ordered Cd0.125Zn0.875Se (F-43m) by derived from a search for surface states (r2SCAN) → share of the crystal's semilocal gap that the face keeps 100 %
MgP2 (Pna21) by DFT (r2SCAN) → distance to the next valence band 0.15 eV
Zn4OS3 (P-43m) by DFT (r2SCAN) → refractive index 2.32
Nb4VMo3 (Pmmm) by DFT (r2SCAN) → mean Bader charge (Nb) 0.43 e, mean Bader charge (V) 0.28 e, mean Bader charge (Mo) -0.66 e
LaMg2ZnP3 (P63/mmc) by r2SCAN + SOC → valence spin splitting 0.00 meV, valence spin splitting coefficient α 0.00 eV Å, conduction spin splitting 0.00 meV, conduction spin splitting coefficient α 0.00 eV Å
Y4NiAg3 (P4/mmm) by DFT (r2SCAN) → mean Bader charge (Y) 1.56 e, mean Bader charge (Ni) -1.67 e, mean Bader charge (Ag) -1.52 e
HfTaAl4 (F-43m) by DFT (r2SCAN) → states at Fermi level with spin-orbit coupling 0.37 per eV per atom, cohesive energy with spin-orbit coupling 5.03 eV/atom
LaMnSe3 (P21/c) by r2SCAN+rVV10 → electron density of states mass 2.3 m_e, effective density of conduction states at 300 K 8.6e+19 per cm³, distance to the next conduction band of its spin 0.01 eV, hole mass 0.64 m_e, hole density of states mass 2.2 m_e, effective density of valence states at 300 K 8e+19 per cm³